DFT results

Ge4Si3 (space group #160) was studied in PET-MAD-S 1.6 (machine-learned potential), where its volume of the unit cell (hexagonal axes, 42 atoms) equals 907.6 Å³. Within DFT-PBE, GaInAlScO6 (space group #146) is found to have a unit cell volume (hexagonal axes) of 329.0 Å³, a number of atoms in the cell of 30 and a volume per atom of 10.97 Å³. Sn3NiCa (space group #107) was studied in DFT (LDA), where its unit cell volume (Z = 2) equals 224.3 Å³ and its volume per atom equals 22.43 Å³. Within PET-OMat-S+D3(BJ) (machine-learned potential), cubic titanium disulfide is found to have a cell volume of 883.7 Å³ and a number of formula units Z of 16. Within PET-MAD-S 1.6 (machine-learned potential), Zn2SeS (space group P3m1) is found to have a cell volume V of 169.3 Å³ and a number of formula units Z of 2. V2AlCoO8 (space group #8) was studied in DFT-PBE, where its unit-cell volume equals 261.8 Å³ and its number of atoms in the cell equals 24. Na2SrEuF8 (space group I-4m2) was studied in DFT-r2SCAN, where its conventional cell volume (24 atoms) equals 337.9 Å³. SnLiPd2 (space group #225) was studied in MACE-MPA-0 (machine-learned potential), where its unit cell volume equals 255.8 Å³, its number of atoms in the cell equals 16 and its volume per atom equals 15.99 Å³. tetragonal barium carbide (space group #139) was studied in DFT-HSE06, where its volume of the conventional unit cell (Z = 2) equals 138.2 Å³. Ga6VNb (space group #12) was studied in DFT (LDA), where its cell volume (Z = 2) equals 232.5 Å³. Within r²SCAN+U, CrSrKO4 (space group #62) is found to have a unit cell volume of 425.3 Å³, a number of formula units Z of 4 and a volume per atom of 15.19 Å³. Within DFT-PBEsol, SrGe2Te3 (space group #164) is found to have a unit cell volume (Z = 1) of 175.1 Å³. Ga3Nb2 (space group #83) was studied in DFT-r2SCAN, where its unit cell volume equals 162.3 Å³ and its number of formula units Z equals 2. Within DFT-r2SCAN, Al6GaBN8 (space group #216) is found to have a unit-cell volume (Z = 4) of 638.2 Å³ and a volume per atom of 9.972 Å³. Within DFT-PBEsol, Cu2MgGeTe3Se (space group #8) is found to have a unit cell volume of 421.7 Å³ and a number of atoms in the cell of 16. Within DFT-r2SCAN, Zr5In6 (space group Immm) is found to have a volume of the conventional unit cell (Z = 2) of 501.2 Å³. Pb2BeCd3Se6 (space group P3m1) was studied in PET-MAD-S 1.6 (machine-learned potential), where its unit cell volume equals 355.7 Å³ and its number of formula units Z equals 1. Within r²SCAN+rVV10, C12H11ClN2O3 (space group #4) is found to have a conventional cell volume (Z = 2) of 568.4 Å³. Within DFT-PBEsol, ZrHfN2 (space group #51) is found to have a cell volume V of 92.80 Å³ and a number of formula units Z of 2. Within DFT-r2SCAN, zincblende aluminum arsenide (space group #216) is found to have a volume of the unit cell (8 atoms) of 183.1 Å³ and a volume per atom of 22.89 Å³. Within PET-OMat-S (machine-learned potential), RhTa6Zr2 (space group #71) is found to have a volume of the unit cell (18 atoms) of 334.7 Å³ and a volume per atom of 18.59 Å³. RuHfN2 (space group #187) was studied in DFT-PBEsol, where its volume of the unit cell equals 42.90 Å³, its number of formula units Z equals 1 and its volume per atom equals 10.72 Å³. NbP (niobium phosphide) (space group #194) was studied in PET-OMat-S (machine-learned potential), where its unit cell volume equals 78.46 Å³ and its number of atoms in the cell equals 4. AlScCO (space group #186) was studied in rev-vdW-DF2, where its unit cell volume (Z = 2) equals 92.96 Å³.